Simulation summary

When monoclinic Ag$_3$IO$_6$ in C2/m is calculated with r2SCAN meta-GGA, the atomic volume is 13 A^3/atom.